At the r²SCAN+U level, NiFe4Ti3O12 (space group P1) shows an energy above competing phases of 34 meV/atom.